{"formula": "Pm-3m TiRu(110) on Fm-3m NaF(100)", "xc": "r2SCAN+rVV10", "closest atomic contact across the interface [angstrom]": 2.23, "interface dipole potential [eV]": 2.87}